Simulation summary

compound & symmetry & method & result \\
\hline
MgIn2HfO6 & R3, #146 & DFT-r2SCAN & longitudinal e_max 0.79 C/m²; maximum longitudinal piezoelectric strain coefficient 3.9 pC/N; largest shear piezoelectric strain coefficient 5.6 pC/N; absolute value of the hydrostatic piezoelectric modulus d_h 2.7 pC/N; largest longitudinal open-circuit electric field per unit uniaxial stress 28.3 mV m/N; largest squared electromechanical coupling coefficient for thickness vibration 2.0 % \\
AgBS2 & P21, #4 & DFT-r2SCAN & longitudinal e_max 0.35 C/m²; maximum longitudinal piezoelectric strain coefficient 10.5 pC/N; largest shear piezoelectric strain coefficient 20.6 pC/N; absolute value of the hydrostatic piezoelectric modulus d_h 5.7 pC/N; largest longitudinal open-circuit electric field per unit uniaxial stress 149 mV m/N; largest squared electromechanical coupling coefficient for thickness vibration 3.6 % \\
YInSeS & P-6m2, #187 & r2SCAN+rVV10 and r2SCAN & longitudinal e_max 0.15 C/m²; maximum longitudinal piezoelectric strain coefficient 2.9 pC/N; largest shear piezoelectric strain coefficient 5.9 pC/N; absolute value of the hydrostatic piezoelectric modulus d_h 0.0 pC/N; largest longitudinal open-circuit electric field per unit uniaxial stress 13.3 mV m/N; largest squared electromechanical coupling coefficient for thickness vibration 0.1 % \\
ZnBeTe2 & Cm, #8 & r2SCAN+rVV10 and r2SCAN & longitudinal e_max 0.20 C/m²; maximum longitudinal piezoelectric strain coefficient 2.0 pC/N; largest shear piezoelectric strain coefficient 2.6 pC/N; absolute value of the hydrostatic piezoelectric modulus d_h 0.7 pC/N; largest longitudinal open-circuit electric field per unit uniaxial stress 23.7 mV m/N; largest squared electromechanical coupling coefficient for thickness vibration 0.4 % \\
Cu4Ge3SiO12 & Pmm2, #25 & r2SCAN+rVV10 and HSE06 & longitudinal e_max 0.03 C/m²; maximum longitudinal piezoelectric strain coefficient 0.4 pC/N; largest shear piezoelectric strain coefficient 1.0 pC/N; absolute value of the hydrostatic piezoelectric modulus d_h 0.2 pC/N; largest longitudinal open-circuit electric field per unit uniaxial stress 7.1 mV m/N; largest squared electromechanical coupling coefficient for thickness vibration 0.0 % \\
Ag3MoO3F3 & R3, #146 & DFT-r2SCAN & longitudinal e_max 0.27 C/m²; maximum longitudinal piezoelectric strain coefficient 11.8 pC/N; absolute value of the hydrostatic piezoelectric modulus d_h 3.0 pC/N; largest longitudinal open-circuit electric field per unit uniaxial stress 77.5 mV m/N; largest squared electromechanical coupling coefficient for thickness vibration 0.6 %; maximum clamped-film piezoelectric constant e_31,f 0.47 C/m² \\
InGeNbO6 & P42nm, #102 & DFT-r2SCAN & longitudinal e_max 0.77 C/m²; maximum longitudinal piezoelectric strain coefficient 3.1 pC/N; largest shear piezoelectric strain coefficient 6.8 pC/N; absolute value of the hydrostatic piezoelectric modulus d_h 2.4 pC/N; largest longitudinal open-circuit electric field per unit uniaxial stress 15.5 mV m/N; largest squared electromechanical coupling coefficient for thickness vibration 0.9 % \\
Ag2MgTiSe4 & I-4, #82 & r2SCAN+rVV10 and r2SCAN & longitudinal e_max 0.27 C/m²; maximum longitudinal piezoelectric strain coefficient 12.6 pC/N; largest shear piezoelectric strain coefficient 25.6 pC/N; absolute value of the hydrostatic piezoelectric modulus d_h 0.0 pC/N; largest longitudinal open-circuit electric field per unit uniaxial stress 127 mV m/N; largest squared electromechanical coupling coefficient for thickness vibration 1.1 % \\